Simulation summary

Al$_{2}$AuNi$_{2}$ (space group P4/mbm, tetragonal)
functional: r²SCAN
V$_{zz}$(Ni): -1.78 ×10²¹ V/m²
Ni quadrupolar asymmetry parameter η$_{Q}$: 0.95
absolute value of the nuclear quadrupole coupling constant of nickel: 6.97 MHz
frequency of the uppermost Ni NQR line: 3.98 MHz
V$_{zz}$(Al): 2.61 ×10²¹ V/m²
Al quadrupolar asymmetry parameter η$_{Q}$: 0.65

IrSnZr$_{6}$ (space group Pm-3, cubic)
functional: r²SCAN
zirconium 4d density of states at the Fermi energy per eV per zirconium atom: 1.35
iridium 5d density of states at the Fermi energy per eV per iridium atom: 0.44
tin 5s density of states at the Fermi energy per eV per tin atom: 0.046
tin 5p density of states at the Fermi energy per eV per tin atom: 0.18

O$_{4}$TaV (space group Cmmm, orthorhombic)
functional: r²SCAN+U shifted to the HSE06 gap
computed blueshift of the absorption onset from the bandgap: 0.72 eV
optical absorption edge at 10 μm⁻¹ (direct transitions only): 3.03 eV
absorption coefficient at 589 nm from direct transitions: 0.00 per μm
ideal solar cell efficiency for a 0.5 μm thick absorber with direct absorption only: 3.9 %

AlCa$_{2}$FO$_{3}$ (space group P4/nmm, tetragonal)
functional: r²SCAN shifted to the HSE06 gap
index of refraction at 589 nm for light polarized perpendicular to the c-axis: 1.73
RI at 589 nm (along c): 1.76

InLaPd$_{2}$ (space group P6$_{3}$/mmc, hexagonal)
functional: r²SCAN
phonon energy ħω below which 50% of the resistivity ρ(77 K) arises: 9.2 meV

Ag$_{3}$Au$_{5}$S$_{4}$ (space group R-3m, rhombohedral)
functional: r²SCAN
E$_{f}$: -0.1 eV/atom

Sc$_{6}$Se$_{4}$Te (space group C2/m, monoclinic)
functional: GGA-PBEsol
incompressibility: 77 GPa

inverse Heusler CoFe$_{2}$Si, +0.75% equibiaxial strain in (001)
functional: HISS
remark: doubtful: the run may have ended in a false, metastable or unconverged electronic or spin state
density of states within about 0.2 eV of the Fermi energy: 0.502 states/eV per atom
spin polarisation near the Fermi level: -55.31 %
largest on-site spin moment: 3.130 μB
elastic strain energy: 1.006 meV/atom
mean in-plane normal stress in the tension-positive convention: 2.051 GPa